First-principles data

We ran r2SCAN-L on Ta5Al (Cmmm) and found that its volume of the unit cell is 213.1 Å³ and its number of formula units Z is 2. We ran r2SCAN+rVV10 on Li3BeTeCl3 (R3m) and found that its volume of the unit cell (hexagonal axes) is 481.9 Å³ and its number of formula units Z is 3. We ran DFT-PBEsol on HoPtBi (P4₂/mmc) and found that its volume of the unit cell is 152.9 Å³ and its number of atoms in the cell is 6. We ran r2SCAN+rVV10 on HgCl (I4/mmm) and found that its volume of the unit cell is 214.3 Å³ and its number of atoms in the cell is 8.